compound  space group  system  method  result
PrNaF₄  P3, trigonal  temperature: 300  self-consistent phonons (a learned potential corrected by r²SCAN+rVV10, on DFT's structure as the potential relaxed it when warm)  minimum static SCPH frequency in the supercell at 300 K with a machine-learned potential corrected to r2SCAN 48 cm-1; static-limit frequency of the lowest-lying mode that doubles the unit cell, from SCPH at 300 K with a machine-learned potential corrected to the r2SCAN level 48 cm-1; static SCPH frequency of the lowest zone-center optical mode at 300 K using an r2SCAN-corrected MLIP 66 cm-1; static frequency of the softest zone-centre optic mode, when that mode is polar, from SCPH at 300 K using an r²SCAN-corrected interatomic potential 66 cm-1; anharmonicity measure σ at 300 K from SCPH with an r2SCAN+rVV10-corrected potential 0.26; volume at 300 K from SCPH with an r2SCAN-corrected machine-learned potential 13.50 A^3/atom
cubic cesium antimonide  -  temperature: 300  self-consistent phonons (a learned potential corrected by r²SCAN+rVV10, on DFT's structure as the potential relaxed it when warm)  minimum static SCPH frequency in the supercell at 300 K with a machine-learned potential corrected to r2SCAN -3 cm-1; static-limit frequency of the lowest-lying mode that doubles the unit cell, from SCPH at 300 K with a machine-learned potential corrected to the r2SCAN level -3 cm-1; static SCPH frequency of the lowest zone-center optical mode at 300 K using an r2SCAN-corrected MLIP 46 cm-1; static frequency of the softest zone-centre optic mode, when that mode is polar, from SCPH at 300 K using an r²SCAN-corrected interatomic potential 46 cm-1; lattice anharmonicity σ from SCPH at 300 K, structure optimised using a machine-learned force field corrected to r²SCAN with rVV10 dispersion 0.54; volume at 300 K from SCPH with an r2SCAN-corrected machine-learned potential 48.57 A^3/atom
Pr₃LiNa₂Cl₁₂  P1, triclinic  temperature: 300  self-consistent phonons (a learned potential corrected by r²SCAN+rVV10, on DFT's structure as the potential relaxed it when warm)  minimum static SCPH frequency in the supercell at 300 K with a machine-learned potential corrected to r2SCAN 16 cm-1; static-limit frequency of the lowest-lying mode that doubles the unit cell, from SCPH at 300 K with a machine-learned potential corrected to the r2SCAN level 17 cm-1; static SCPH frequency of the lowest zone-center optical mode at 300 K using an r2SCAN-corrected MLIP 22 cm-1; static frequency of the softest zone-centre optic mode, when that mode is polar, from SCPH at 300 K using an r²SCAN-corrected interatomic potential 22 cm-1; anharmonicity measure σ at 300 K from SCPH with an r2SCAN+rVV10-corrected potential 0.34; vibrational contribution to the free energy at 300 K by SCPH with an interatomic potential corrected to the r2SCAN level -27.0 meV/atom